Formula, Space group, System, Theory, Result
SnCdCu2Se2S2, "Fmm2, #42", V_{Sn}, r2SCAN with HSE06 band edges, free-to-bound emission linewidth at 300 K (electron capture in charge state +2) 0.29 eV
SrS2C2N2, "C2/c, #15", S_{i}, r2SCAN with HSE06 band edges, emission linewidth at 300 K for hole capture by the -1 charge state 0.74 eV